## Fe5GaAl2 (space group I4/mmm)
G0W0 from PBEsol results
lifetime of electrons at 2 eV by G0W0 from PBEsol: 2.6 fs
inelastic mean free path of electrons at 2 eV by G0W0 from PBEsol: 1.1 nm
inelastic mean free path of electrons at 5 eV by G0W0 from PBEsol: 0.9 nm
lifetime of holes at 2 eV by G0W0 from PBEsol: 2.2 fs
inelastic mean free path of holes at 2 eV by G0W0 from PBEsol: 0.3 nm
ratio of majority to minority electrons' paths at 2 eV by G0W0 from PBEsol: 9.4